Computed values

We ran HSE06+D3 on SbAsTe2S (P21/c) and found that its unit-cell volume is 550.2 Å³ and its number of formula units Z is 4.